DFT (r2SCAN) gives V2Ba2Na3Se8 (space group P-4, tetragonal) a unit-cell volume (Z = 1) of 450.9 Å³.
r²SCAN+rVV10 gives C5FeO5 (space group C2/c, monoclinic) a conventional cell volume (Z = 4) of 648.0 Å³.